Simulation summary

Calculations on Sr<sub>6</sub>Rh<sub>2</sub>Au (P-31m) with DFT-r2SCAN yield a stiffness coefficient c<sub>11</sub> of 39.8 GPa, a stiffness coefficient c<sub>12</sub> of 20.2 GPa, a stiffness coefficient c<sub>13</sub> of 18.5 GPa, a stiffness coefficient c<sub>33</sub> of 36.9 GPa, a stiffness coefficient c<sub>44</sub> of 11.4 GPa and a stiffness coefficient c<sub>15</sub> of 0.7 GPa. Calculations on VNi3Zn2 (P4/mmm) with DFT-r2SCAN yield a stiffness coefficient c<sub>11</sub> of 306 GPa, a stiffness coefficient c<sub>12</sub> of 91.6 GPa, a stiffness coefficient c<sub>13</sub> of 161 GPa, a stiffness coefficient c<sub>33</sub> of 237 GPa, a stiffness coefficient c<sub>44</sub> of 123 GPa and a stiffness coefficient c<sub>66</sub> of 49.4 GPa.